Computed values

PtPdBaO6 in P312 (600 K) was studied in r2SCAN meta-GGA, where its frequency below which heat is carried (50%) equals 64 cm-1 and its frequency below which heat is carried (90%) equals 235 cm-1.
Within r2SCAN meta-GGA, half-Heusler ScPdSb in F-43m (at 300 K) is found to have a frequency below which heat is carried (50%) of 65 cm-1 and a frequency below which heat is carried (90%) of 117 cm-1.
Nb3ZrO6 in R-3 (600 K) was studied in r2SCAN meta-GGA, where its frequency below which heat is carried (50%) equals 56 cm-1 and its frequency below which heat is carried (90%) equals 122 cm-1.
perovskite thulium orthochromite (600 K) was studied in r²SCAN+U, where its frequency below which heat is carried (50%) equals 64 cm-1 and its frequency below which heat is carried (90%) equals 282 cm-1.